15R-ZnS (R3m) / r2SCAN+rVV10 / unit cell volume (hexagonal axes): 580.8 Å³ / number of atoms in the cell: 30
GdPdBi (F-43m) / B3LYP / conventional cell volume: 318.5 Å³ / number of formula units Z: 4 / volume per atom: 26.54 Å³
Ga3Al2P3Sb2 (Imm2) / PET-OMat-S (machine-learned potential) / conventional cell volume: 482.2 Å³ / number of formula units Z: 2
TiPd2 (Immm) / DFT-r2SCAN / unit cell volume (6 atoms): 91.08 Å³
Mo2AuC (R3m) / rev-vdW-DF2 / cell volume V (hexagonal axes): 165.4 Å³ / number of atoms in the cell: 12
V3Si2O8 (Pc) / r2SCAN+U / cell volume: 263.1 Å³ / number of atoms in the cell: 26
CSi2 (Cm) / DFT-PBE / unit cell volume: 310.7 Å³ / number of formula units Z: 8 / volume per atom: 12.95 Å³
NbVO4F2 (Pna21) / r2SCAN+rVV10 / volume of the unit cell (Z = 4): 407.4 Å³ / volume per atom: 12.73 Å³
HfCo6Ge6 (P6/mmm) / SevenNet-l3i5 (machine-learned potential) / conventional cell volume: 171.7 Å³ / number of formula units Z: 1
Sc6TaNbO2 (Fm-3m) / DFT-r2SCAN / unit cell volume (40 atoms): 692.1 Å³
NaTlCl3 (Fm-3m) / MACE-MPA-0 (machine-learned potential) / unit cell volume (40 atoms): 1380 Å³
PdSeO4 (palladium selenate) (C2/c) / DFT-r2SCAN / conventional cell volume: 368.6 Å³ / number of atoms in the cell: 24 / volume per atom: 15.36 Å³